At the r²SCAN+rVV10 level, fcc Au(110) on top of trigonal Ge2As2Te5(0001) shows a shortest film–substrate distance of 2.68 Å and an interface dipole of 0.751 eV.

At the r²SCAN+rVV10 level, cubic C(100) on top of cubic BaO(100), fit 2 shows a shortest film–substrate distance of 2.88 Å.

According to r²SCAN+rVV10, L12 HfIr3(110) on top of orthorhombic ScAlN2(110) [wurtzite (10-10)] has a shortest film–substrate distance of 2.02 Å and an interface dipole of 1.64 eV.

According to r²SCAN+rVV10, fcc Pt(111) on top of tetragonal NbAs(001) has a shortest film–substrate distance of 2.58 Å.

According to r²SCAN+rVV10, P-62m TaN(11-20) on Im-3m Ir3Ge7(100) has a shortest film–substrate distance of 1.94 Å.

According to r²SCAN+rVV10, delafossite PtCoO2(01-12) on top of sulvanite-type Cu3TaTe4(110) has a shortest film–substrate distance of 1.97 Å and an interface dipole of 1.03 eV.

At the r²SCAN+rVV10 level, trigonal SiO2(10-10) on top of 4H SiC(11-20) shows a shortest film–substrate distance of 1.65 Å.

According to r²SCAN+rVV10, F-43m BN(110) on P3121 AlPO4(10-10) has a shortest film–substrate distance of 1.48 Å.

At the r²SCAN+rVV10 level, cubic BaMoO3(100) on top of orthorhombic SrN6(011) shows a shortest film–substrate distance of 2.19 Å and an interface dipole of -0.394 eV.

According to r²SCAN+rVV10, Fm-3m Al(100) on Cmc21 Ca3Ti2O7(100) has a shortest film–substrate distance of 1.82 Å and an interface dipole of 2.77 eV.

According to r²SCAN+rVV10, Fm-3m Ni(100) on I-42m Cu2HgGeS4(001) has a shortest film–substrate distance of 2.16 Å and an interface dipole of 0.22 eV.

According to r²SCAN+rVV10, monoclinic Nb2Se(100) on top of stannite Cu2CdSnTe4(101) has a shortest film–substrate distance of 2.70 Å and an interface dipole of -0.755 eV.